First-principles data

Within DFT (PBEsol), Ni$_{2}$MgSi$_{2}$ in I4/mmm (remark: without LO-TO splitting) is found to have a highest-frequency Γ mode without LO–TO splitting of 475 cm^-1. ZnAg$_{2}$Cu in P4mm was studied in DFT (r2SCAN), where its Cu 3d partial density of states at the Fermi level per eV per Cu atom equals 0.081, its Ag 4d partial density of states at the Fermi level per eV per Ag atom equals 0.040 and its Zn 3d partial density of states at the Fermi level per eV per Zn atom equals 0.006. Within DFT (r2SCAN), BiGaPd$_{2}$Ti$_{2}$ in I$\bar{4}$2d (T/K = 600) is found to have a cutoff frequency for 50% of the phonon heat transport in 100 nm grains of 48 cm^-1 and a cutoff frequency for 90% of the phonon heat transport in 100 nm grains of 105 cm^-1. Within DFT (r2SCAN), SrRh5Sb3 in Cmcm is found to have a Re(ε) at 633 nm of -4.2 and an imaginary part of the dielectric function at 633 nm of 20.